Computed values

When the (101) facet of tetragonal YNbO4 (I4_1/a) (YO termination above O, O, Nb, O, O, Nb, O, O, YO and O) is calculated with r2SCAN, the computed surface bandgap Eg is 4.36 eV.

We ran PBEsol on the Mn-Ir compound MnIr (Cmmm) (remark: not the ground state) and found that its softest optical mode frequency at q = 0 (negative if unstable) is 64.63 cm^-1.